Calculated properties

cubic Laves phase Rh$_{2}$Y was studied in PBE, where its unit cell volume equals 432.8 Å³, its number of formula units Z equals 8 and its volume per atom equals 18.03 Å³. Within r²SCAN, beta-molybdenum disilicide (space group #181) is found to have a unit cell volume of 119.9 Å³, a number of formula units Z of 3 and a volume per atom of 13.32 Å³.